Simulation summary

| compound | space group | theory | result |
|---|---|---|---|
| WCrO₆ | No. 129 | DFT-PBEsol | volume of the unit cell 219.9 Å³; number of atoms in the cell 16 |
| Li₂In₅As₃Te₄ | No. 119 | r2SCAN+rVV10 | cell volume (28 atoms) 853.7 Å³ |
| Fe₃NiP₄ | No. 6 | DFT-PBE | volume of the conventional unit cell 92.33 Å³; number of formula units Z 1 |
| Zn₂FeV₃O₁₁ | No. 2 | DFT-HSE06 | conventional cell volume (Z = 2) 414.1 Å³; volume per atom 12.18 Å³ |